Calculated properties

formula & space group & case & theory & acceptor charge transition level (CTL) of the defect above E$_V$ in DD-RSH-CAM [eV] & deepest defect level from the nearest band edge (DD-RSH-CAM) [eV] \\
\hline
Al2 Mg1 S2 Se2 & No. 166 & interstitial Se & the study of a defect in DD-RSH-CAM (with r2SCAN+rVV10's lattice and size correction) & 3.05 & 0.95 \\